First-principles data

Calculations on F1 Na3 Te1 (space group Pm3̄m, No. 221) with r²SCAN yield a net magnetic moment of 0.00 μB/formula unit.
With r²SCAN, we obtain for Co3 Fe3 Rh2 (space group Amm2, No. 38) a net magnetic moment of 16.69 μB/formula unit.
Calculations on Cs2Mo6Te3S3 (space group P-62m) with r2SCAN+rVV10 yield a net magnetic moment of 0.00 μB/formula unit.
With r²SCAN, we obtain for Gd3Si2H4 (space group Cmmm) a net magnetic moment of 0.00 μB/formula unit.
Calculations on CsRbMgMnF6 (space group Pmmm) with PBEsol+U (remark: another spin order may be lower) yield a net magnetic moment of 5.0 μB/formula unit.
With GGA-PBEsol, we obtain for Co7 La3 Pd2 (space group R3̄m, No. 166) a net magnetic moment of 7.09 μB/formula unit.
Calculations on Mo1 Pt2 S6 (space group C2/m, No. 12) with r2SCAN+rVV10 (remark: another spin order may be lower) yield a net magnetic moment of 2.00 μB/formula unit.
Calculations on F5 Mn3 O1 (space group P2/m, No. 10) with r2SCAN+U yield a net magnetic moment of 0.00 μB/formula unit.
With r2SCAN+rVV10, we obtain for Cu1 Fe1 Te4 Zn2 (space group I4̄2m, No. 121) a net magnetic moment of 0.00 μB/formula unit.
With mBEEF, we obtain for Co1 Ge1 (space group R3̄m, No. 166) (remark: another spin order may be lower) a net magnetic moment of 0.92 μB/formula unit.
With PW91, we obtain for Heusler Co2MnTi (space group Fm-3m) a net magnetic moment of 4.93 μB/formula unit.
With r2SCAN+rVV10, we obtain for Pt1 Rh2 Te4 (space group R3̄m, No. 166) a net magnetic moment of 0.00 μB/formula unit.
With PBE+U, we obtain for Co1 F7 Na2 Zn1 (space group Ima2, No. 46) a net magnetic moment of 0.00 μB/formula unit.
With r2SCAN+rVV10, we obtain for Se2 Te1 (space group P3̄, No. 147) a net magnetic moment of 0.00 μB/formula unit.
With r²SCAN, we obtain for K2Pd3S4 (space group Fddd) a net magnetic moment of 0.00 μB/formula unit.
Calculations on Ba4 Cr1 Fe3 O8 (space group P4̄, No. 81) with r²SCAN yield a net magnetic moment of 0.00 μB/formula unit.
Calculations on Ni1 O24 Ti11 (space group C2/m, No. 12) with r2SCAN+U yield a net magnetic moment of 0.00 μB/formula unit.
With MS-B86bl, we obtain for Co5 Pd1 (space group P4/mmm, No. 123) a net magnetic moment of 9.21 μB/formula unit.
Calculations on zinc-blende BP (space group F-43m) with r2SCAN+rVV10 yield a net magnetic moment of 0.00 μB/formula unit.
Calculations on Mg1 Mn1 O2 (space group C2/m, No. 12) with LDA yield a net magnetic moment of 0.00 μB/formula unit.
With r2SCAN+rVV10, we obtain for Fe1 La2 Rh1 Te6 (space group C2/m, No. 12) a net magnetic moment of 0.00 μB/formula unit.
With r2SCAN+rVV10, we obtain for Cs2Zr3O7 (space group P-421m) a net magnetic moment of 0.00 μB/formula unit.
Calculations on Li3CuGa4S8 (space group P-4) with r²SCAN yield a net magnetic moment of 0.00 μB/formula unit.
With r2SCAN+rVV10, we obtain for Ca3 O6 W1 (space group R3̄, No. 148) a net magnetic moment of 0.00 μB/formula unit.
Calculations on In8 Na1 Sr1 (space group P4/mmm, No. 123) with r²SCAN yield a net magnetic moment of 0.00 μB/formula unit.
With PBEsol+U, we obtain for Ag1 Gd1 O2 (space group R3̄m, No. 166) (remark: other calculations of this phase find no net moment) a net magnetic moment of 7.0 μB/formula unit.
Calculations on In9 Mn4 Y11 (space group Cmmm, No. 65) with GGA-PBE (remark: another spin order may be lower) yield a net magnetic moment of 10.75 μB/formula unit.
Calculations on Hf1 S4 Se2 V2 (space group P3̄m1, No. 164) with HISS (remark: another spin order may be lower) yield a net magnetic moment of 2.32 μB/formula unit.
With r2SCAN+rVV10, we obtain for BiSbTe3 (space group R3m) a net magnetic moment of 0.00 μB/formula unit.
With r²SCAN, we obtain for O9 Ru2 Sr3 Zn1 (space group P2₁/c, No. 14) a net magnetic moment of 0.00 μB/formula unit.
With N12, we obtain for Fe1 Pd1 Pt4 Sb1 (space group P4/mmm, No. 123) a net magnetic moment of 0.00 μB/formula unit.
Calculations on F1 Pb3 Se3 Tl1 (space group P3m1, No. 156) with r2SCAN+rVV10 yield a net magnetic moment of 0.00 μB/formula unit.